| Formula | Space group | Functional | Result |
|---|---|---|---|
| Zr₃VIn₂C₂ | P3m1, #156 | PBEsol+DMFT | largest lasting moment of a d shell in the paramagnet 0.379 μB; largest instantaneous moment of a d shell 1.889 μB; mass enhancement of the quasiparticles 1.256 |
| RhSn | C2/m | PBEsol+DMFT | largest lasting moment of a d shell in the paramagnet 0.021 μB; largest instantaneous moment of a d shell 1.139 μB; mass enhancement of the quasiparticles 1.083 |
| BaCuMnTe₃ | P2₁/m, #11 | PBEsol+DMFT | largest lasting moment of a d shell in the paramagnet 3.873 μB; largest instantaneous moment of a d shell 3.984 μB |
| Sc₄Mn₄Si₃Ge | Pm, #6 | PBEsol+DMFT | largest lasting moment of a d shell in the paramagnet 3.016 μB; largest instantaneous moment of a d shell 3.307 μB |